Within HSE06, SrGeCl₆ in R-3m (remark: doubtful: it relaxed to a cell whose proportions differ from the given one's by over 8%) is found to have a unit cell volume (hexagonal axes, Z = 3) of 804.7 Å³ and a volume per atom of 33.53 Å³. Within SevenNet-l3i5 (machine-learned potential), EuCuSBr in P4/nmm is found to have a unit cell volume (8 atoms) of 179.0 Å³. MnSb2O6 in P-31m was studied in r²SCANh, where its unit cell volume equals 108.5 Å³ and its number of atoms in the cell equals 9. Within PBE, LaRh in Pm-3m is found to have a unit cell volume (2 atoms) of 46.48 Å³. Li₃Ca₄RhN₄ in Pm was studied in r2SCAN, where its conventional cell volume equals 171.6 Å³, its number of atoms in the cell equals 12 and its volume per atom equals 14.30 Å³. Within r2SCAN, Y3Ru2Zn4 in C2/m is found to have a unit-cell volume of 349.6 Å³, a number of formula units Z of 2 and a volume per atom of 19.42 Å³. Nb₂InSn in Pm was studied in r2SCAN, where its volume of the unit cell (Z = 18) equals 1553 Å³. Within PBEsol, Ba2CuF6 in Cmce is found to have a unit-cell volume (36 atoms) of 535.7 Å³. MnOsO₄ in P2₁/c was studied in r²SCAN+U, where its volume of the conventional unit cell (Z = 2) equals 128.8 Å³. B2 LiAg was studied in r2SCAN, where its unit cell volume equals 30.79 Å³ and its number of formula units Z equals 1. Within PBEsol, Nb₃Zn in Pm-3m is found to have a conventional cell volume of 66.21 Å³ and a number of formula units Z of 1. LaRhIr2Ga4 in R-3m was studied in r2SCAN, where its unit cell volume (hexagonal axes, 24 atoms) equals 415.7 Å³ and its volume per atom equals 17.32 Å³. Within r2SCAN, zinc-blende gallium(III) antimonide is found to have a cell volume V of 230.9 Å³ and a number of atoms in the cell of 8. dilithium oxide in Pn-3m was studied in PBE+D3(BJ), where its cell volume V (6 atoms) equals 72.06 Å³. Within PBE0, Bi3(TeO6)(BO3) in P63 is found to have a unit-cell volume of 397.6 Å³, a number of atoms in the cell of 28 and a volume per atom of 14.20 Å³. Within r2SCAN, Hf₇TiN₄ in Imm2 is found to have a unit cell volume of 360.0 Å³, a number of formula units Z of 2 and a volume per atom of 15.00 Å³. Ru₂O₅ in C2/m was studied in r2SCAN, where its cell volume (14 atoms) equals 174.3 Å³. Within r2SCAN, SrNi₂In₂ in C2/m is found to have a unit-cell volume (Z = 2) of 213.6 Å³ and a volume per atom of 21.36 Å³. Within r2SCAN, CaPt₃Al₂ in P6/mmm is found to have a unit cell volume of 105.7 Å³ and a number of atoms in the cell of 6. Within PBEsol, CoAgCu2 in Pmm2 is found to have a cell volume (4 atoms) of 50.21 Å³. Within r²SCAN+rVV10, rubidium dibromoiodate in Pnma is found to have a cell volume (Z = 4) of 577.4 Å³ and a volume per atom of 36.09 Å³. HfZrN in Cmmm was studied in PBE, where its conventional cell volume equals 191.2 Å³ and its number of formula units Z equals 4. Within PBEsol, Ti₆CuTe₂ in P-62m is found to have a volume of the conventional unit cell of 154.1 Å³ and a number of formula units Z of 1. Within r2SCAN, CaMgNiAl3 in Cmcm is found to have a conventional cell volume (Z = 4) of 446.9 Å³ and a volume per atom of 18.62 Å³.